First-principles data

r2SCAN+rVV10 run on triclinic In2Te5O13 (space group P-1, triclinic) finished: volume of the unit cell (40 atoms) = 574.0 Å³
r2SCAN run on iron vanadate-IV finished: conventional cell volume (12 atoms) = 118.1 Å³, volume per atom = 9.840 Å³